Computed values

As measured, AlCCr2 (P63/mmc) has a heat capacity of 84 J/(mol K) (ceramic, 298 K). According to a learned potential, quasi-harmonic to first order, at constant pressure, on a structure that the potential relaxed and DFT didn't, 211 MAX phase AlCCr2 has a Cp at room temperature (MLIP) of 77.6 J/(mol K).
At the DFT (PBEsol) level, Hf2Ni2SnGe (space group P-4m2) shows an average linear thermal expansion coefficient at room temperature of 7.874 ppm/K, an overall Grueneisen parameter (T = 300 K) of 1.555, an isobaric heat capacity Cp at room temperature of 142.14 J/(mol K) and a standard entropy at 298.15 K of 191.16 J/(mol K).
According to a learned potential, harmonic, on a structure that the potential relaxed and DFT didn't, Ge2Nb2Ti (space group Pmc21, no. 26) (element: Ge) has an upper edge divided by lower edge of the lowest-frequency gap in the phonon spectrum computed with a machine-learning force field (1 without a gap) of 1, a zero-point vibrational energy (ZPVE) from a machine-learning interatomic potential of 38.1 meV per atom, a MLIP vibrational entropy S_vib at 298 K of 139.0 J/(mol K), a germanium phonon band centre from a machine-learned interatomic potential of 211 1/cm and a 1D u_rms (Ge, 298 K, ML potential) of 0.061 angstrom.
At the DFT (PBEsol) level, RhAl (space group P63/mmc) shows a lowest optical-branch frequency at the BZ center (negative for an imaginary mode) of 98.62 1/cm, an average linear thermal expansion coefficient at room temperature of 9.789 ppm/K, a CTE perpendicular to c at room temperature of 13.21 ppm/K, a linear thermal expansivity along c at room temperature of 2.947 ppm/K, an overall Grueneisen parameter (T = 300 K) of 1.964 and an isobaric heat capacity Cp at room temperature of 46.70 J/(mol K).